First-principles data

r²SCAN run on Sc₂GeTe (R3̄m) finished: mean imaginary part of the interband dielectric function from 800 to 2500 nm = 13
r²SCAN+D3(BJ) run on GaInSe₂ (P3m1), shear strain of +1.5% between the [112̄0] and [0001] directions finished: lowest ω_opt(Γ) (< 0 if imaginary) = 17.32 cm^-1
GGA-PBEsol run on Al₃AgNiPt (P4mm) finished: lowest ω_opt(Γ) (< 0 if imaginary) = 64.11 cm^-1
r²SCAN run on Ga₈Cu₃W₂ (I4̄3d) finished: W 5d orbital occupancy per atom = 5.4, centre of gravity of the occupied W 5d states with respect to the Fermi energy = -2.85 eV, Cu 3d orbital occupancy per atom = 9.7, centre of gravity of the occupied Cu 3d states with respect to the Fermi energy = -3.70 eV, Ga 4s orbital occupancy per atom = 1.1, centre of gravity of the occupied Ga 4s states with respect to the Fermi energy = -7.03 eV
r²SCAN run on ZrLiCsBr₄Cl₂ (C2) (remark: without LO-TO splitting) finished: top zone-centre optical mode = 314 cm^-1
r²SCAN run on TaNiAs2 (P-3m1) finished: ΔEf = -0.45 eV/atom
r²SCAN+U run on CoZn₄O₅ (P3m1) finished: density of states effective mass for electrons = 0.24 m_0, effective DOS Nc (T = 300 K) = 3e+18 cm^-3, CB1–CB2 separation within the CBM spin channel = 0.30 eV, effective hole mass = 6.7 m_0, hole DOS mass mdh = 5.7 m_0, effective density of states at the valence band edge at 300 K = 3.4e+20 cm^-3
r²SCAN shifted to the HSE06 gap run on Eu₂BN₂I (R3̄m) finished: calculated absorption edge offset above Eg = 0.41 eV, direct-transition absorption onset at α = 10 × 10⁴ cm⁻¹ = 2.50 eV, direct optical absorption coefficient α at λ = 589 nm = 0.81 per μm, ideal solar cell efficiency η (thickness L = 0.5 μm, direct absorption) = 17.7 %
r²SCAN run on TiSc₄O₈ (C2/m), ε_biax = -0.75% in the (010) plane finished: V/N = 12.0 Å³ per atom
PBE0 run on beta-Si₃N₄, O on the N site complexed with a Si-on-N antisite finished: E(2+/0) - E_VBM = 2.91 eV, E(0/-) - E_VBM = 4.33 eV, E(-/2-) - E_VBM = 4.73 eV
r²SCAN run on BaAsF₅ (P1̄) finished: elastic stiffness constant C45 = 2.6 GPa, elastic stiffness constant C46 = 1.6 GPa, elastic stiffness constant C56 = 3.4 GPa
HSE run on Cu₄Y (I4/mmm), Lu on the Y site, 16.7% Lu substitution finished: electronic DOS in a window of about ±0.4 eV centered on the Fermi energy = 0.369 states/eV per atom